Ag2Br4CsLi (I222, #23) by r²SCAN → unit cell volume 517.7 Å³, number of atoms in the cell 16